orthorhombic Bi2S2Se (Immm); HSE06 with spin–orbit coupling; intrinsic S at 300 K 39 uV/K; intrinsic S at 600 K -21 uV/K; intrinsic S at 900 K -57 uV/K
AgAuTe4 (P2/c); HSE06 with spin–orbit coupling; intrinsic S at 300 K -4 uV/K; intrinsic S at 600 K -17 uV/K; intrinsic S at 900 K -20 uV/K
tetragonal Pd3PtS4 (P42/m); r²SCAN with spin–orbit coupling (remark: The undoped crystal's own electrons and holes change the coefficient by 10 μV/K or more up to 10¹⁹ per cm³ at 300 K, up to 10²⁰ at 600 K and up to 10²⁰ at 900 K, and the second set's often at heavier doping and lower temperature too. Those values, of which some even have their sign reversed, hang on the gap, and on giving electrons and holes the same relaxation time. r2SCAN usually makes a gap too narrow. HSE06 gives these bands a gap of 0.76 eV); intrinsic S at 300 K 9 uV/K; intrinsic S at 600 K -14 uV/K; intrinsic S at 900 K -45 uV/K
hexagonal AgAsCa (P-62m); HSE06 with spin–orbit coupling; Seebeck coefficient Sa of the undoped material at 300 K 25 uV/K; Seebeck coefficient Sa of the undoped material at 600 K -12 uV/K; Seebeck coefficient Sa of the undoped material at 900 K -30 uV/K; thermopower S (undoped, c direction, 300 K) 18 uV/K; thermopower S (undoped, c direction, 600 K) 36 uV/K; thermopower S (undoped, c direction, 900 K) 49 uV/K
hexagonal AuK5P2 (P63/mmc); HSE06 with spin–orbit coupling; intrinsic S at 900 K -596 uV/K
hexagonal Na2O4Os (P-62m); HSE06 with spin–orbit coupling (remark: The electrons are so heavy that they may hop rather than move in bands, which the calculation assumes); thermopower S (undoped, c direction, 900 K) 1032 uV/K
orthorhombic ordered Ba0.5Sr1.5Ge (Pmc21); r²SCAN with spin–orbit coupling (remark: The undoped crystal's own electrons and holes change the coefficient by 10 μV/K or more up to 10¹⁸ per cm³ at 600 K and up to 10¹⁹ at 900 K, and the second set's often at heavier doping and lower temperature too. Those values, of which some even have their sign reversed, hang on the gap, and on giving electrons and holes the same relaxation time. r2SCAN usually makes a gap too narrow. HSE06 gives these bands a gap of 0.54 eV); thermopower S (undoped, c direction, 300 K) -355 uV/K; thermopower S (undoped, c direction, 600 K) -168 uV/K; thermopower S (undoped, c direction, 900 K) -138 uV/K
D022 VAl3 (I4/mmm); r²SCAN with spin–orbit coupling (remark: The undoped crystal's own electrons and holes change the coefficient by 10 μV/K or more up to 10²¹ per cm³ at 300 K, up to 10²¹ at 600 K and up to 10²¹ at 900 K, and the second set's often at heavier doping and lower temperature too. Those values hang on the overlap, and on giving electrons and holes the same relaxation time. HSE06 gives these bands no gap); Seebeck coefficient Sa of the undoped material at 300 K 2 uV/K; Seebeck coefficient Sa of the undoped material at 600 K 4 uV/K; Seebeck coefficient Sa of the undoped material at 900 K 7 uV/K; thermopower S (undoped, c direction, 300 K) 2 uV/K; thermopower S (undoped, c direction, 600 K) 3 uV/K; thermopower S (undoped, c direction, 900 K) 1 uV/K
Sr6N2Te3 (I4/mmm); HSE06 with spin–orbit coupling; Seebeck coefficient Sa of the undoped material at 900 K -390 uV/K; thermopower S (undoped, c direction, 900 K) -159 uV/K
tetragonal As4Cd2GeSn (I-4); r²SCAN with spin–orbit coupling (remark: The undoped crystal's own electrons and holes change the coefficient by 10 μV/K or more up to 10¹⁸ per cm³ at 300 K, up to 10¹⁹ at 600 K and up to 10²⁰ at 900 K, and the second set's often at heavier doping and lower temperature too. Those values, of which some even have their sign reversed, hang on the gap, and on giving electrons and holes the same relaxation time. r2SCAN usually makes a gap too narrow. HSE06 gives these bands a gap of 0.39 eV); Seebeck coefficient Sa of the undoped material at 300 K -90 uV/K; Seebeck coefficient Sa of the undoped material at 600 K -72 uV/K; Seebeck coefficient Sa of the undoped material at 900 K -66 uV/K; thermopower S (undoped, c direction, 300 K) -83 uV/K; thermopower S (undoped, c direction, 600 K) -70 uV/K; thermopower S (undoped, c direction, 900 K) -61 uV/K
orthorhombic NaAuO2 (sodium aurate) (Cmcm); r²SCAN with spin–orbit coupling; intrinsic S at 900 K -461 uV/K
orthorhombic AsBaF (Cmcm); r²SCAN with spin–orbit coupling (remark: The undoped crystal's own electrons and holes change the coefficient by 10 μV/K or more up to 10²⁰ per cm³ at 300 K, up to 10²¹ at 600 K and up to 10²¹ at 900 K, and the second set's often at heavier doping and lower temperature too. Those values, of which some even have their sign reversed, hang on the overlap, and on giving electrons and holes the same relaxation time. r2SCAN can close a real gap. HSE06 gives these bands no gap); thermopower S (undoped, c direction, 300 K) -2 uV/K; thermopower S (undoped, c direction, 600 K) 1 uV/K; thermopower S (undoped, c direction, 900 K) 2 uV/K
Sb2AsS2 (C2/m); HSE06 with spin–orbit coupling; intrinsic S at 300 K -180 uV/K; intrinsic S at 600 K -115 uV/K; intrinsic S at 900 K -105 uV/K
monoclinic Se4Sn3Sr (Pm); r²SCAN with spin–orbit coupling (remark: The undoped crystal's own electrons and holes change the coefficient by 10 μV/K or more up to 10¹⁸ per cm³ at 900 K, and the second set's often at heavier doping and lower temperature too. Those values hang on the gap, and on giving electrons and holes the same relaxation time. r2SCAN usually makes a gap too narrow. HSE06 gives these bands a gap of 0.83 eV); intrinsic Seebeck coefficient along the direction of highest electrical conductivity at 600 K 55 uV/K; intrinsic Seebeck coefficient along the direction of highest electrical conductivity at 900 K 27 uV/K; S (undoped, second-best conducting axis, 600 K) 61 uV/K; undoped Seebeck coefficient along the third-best conducting direction at 600 K -620 uV/K; undoped Seebeck coefficient along the third-best conducting direction at 900 K -434 uV/K
tetragonal ordered Mg0.5Hg0.5Te (I-42d); r²SCAN with spin–orbit coupling; intrinsic S at 600 K -574 uV/K; intrinsic S at 900 K -368 uV/K
orthorhombic AgS4ScSn (Imma); r²SCAN with spin–orbit coupling (remark: The undoped crystal's own electrons and holes change the coefficient by 10 μV/K or more up to 10¹⁹ per cm³ at 600 K and up to 10²⁰ at 900 K, and the second set's often at heavier doping and lower temperature too. Those values, of which some even have their sign reversed, hang on the gap, and on giving electrons and holes the same relaxation time. r2SCAN usually makes a gap too narrow. HSE06 gives these bands a gap of 0.92 eV); Seebeck coefficient Sa of the undoped material at 300 K -577 uV/K; Seebeck coefficient Sa of the undoped material at 600 K -256 uV/K; Seebeck coefficient Sa of the undoped material at 900 K -158 uV/K; Seebeck tensor component Sbb at 600 K without doping -32 uV/K; Seebeck tensor component Sbb at 900 K without doping -45 uV/K